Calculated properties

At the TPSS level, TaSi2C3 (P3m1) shows a unit cell volume of 70.10 Å³ and a number of atoms in the cell of 6.
At the PBE level, Heusler LaAu2In (Fm-3m) shows a cell volume (16 atoms) of 381.0 Å³.
At the r2SCAN level, ZrSnTe4 (Imma) shows a unit cell volume (24 atoms) of 805.7 Å³.
At the PBE level, TiNb2B2 (P4/mbm) shows a cell volume V (10 atoms) of 123.4 Å³.
At the r2SCAN level, Ba4Mg3ZnGe4 (I-42m) shows a unit-cell volume of 674.5 Å³, a number of atoms in the cell of 24 and a volume per atom of 28.11 Å³.
At the LDA level, SnSi3O8 (P3) shows a unit cell volume of 206.2 Å³ and a number of formula units Z of 1.
At the PBEsol level, Rb3Ag2I5 (Immm) shows a volume of the unit cell (Z = 2) of 756.1 Å³.
At the optB88-vdW level, Ru2PtNi (Pmmm) shows a conventional cell volume (4 atoms) of 54.66 Å³ and a volume per atom of 13.67 Å³.